Simulation summary

crystal & symmetry & functional & result \\
\hline
KCdSbBr5Cl & P1 & SCAN+rVV10 & conduction-band effective mass 1.02 m_0 \\
SiSn$_{2}$Ti$_{6}$ & P$\bar{6}$2m, No. 189 & r2SCAN & E$_{f}$ -0.51 eV/atom \\